DFT results

Calculations on Pd2CuZn3Al3 [P-62m] with r2SCAN yield an Al-site Vzz of -0.97 ×10²¹ V/m², an aluminum electric field gradient (EFG) asymmetry parameter of 0.50, a magnitude of CQ(Al) of 3.42 MHz and a highest NQR transition frequency for Al of 0.983 MHz.
Calculations on Cs3Sn2I2Br5 [I4/mmm] with r²SCAN+rVV10 yield a Sn-site Vzz of -1.87 ×10²¹ V/m², a tin electric field gradient (EFG) asymmetry parameter of 0.00, an I-site Vzz of 19.3 ×10²¹ V/m², an iodine electric field gradient (EFG) asymmetry parameter of 0.00, a magnitude of CQ(I) of 321 MHz and a highest NQR transition frequency for I of 96.3 MHz.
Calculations on WSrF6 [P-1] with r²SCAN+U yield a Sr-site Vzz of 4.16 ×10²¹ V/m², a strontium electric field gradient (EFG) asymmetry parameter of 0.38, a magnitude of CQ(Sr) of 30.7 MHz, a highest NQR transition frequency for Sr of 5.05 MHz, a W-site Vzz of -18.0 ×10²¹ V/m² and a tungsten electric field gradient (EFG) asymmetry parameter of 0.51.
With r2SCAN, we obtain for YbNaP2O7 [P21/c] a Na-site Vzz of -0.46 ×10²¹ V/m², a sodium electric field gradient (EFG) asymmetry parameter of 0.63, a magnitude of CQ(Na) of 1.17 MHz and a highest NQR transition frequency for Na of 0.621 MHz.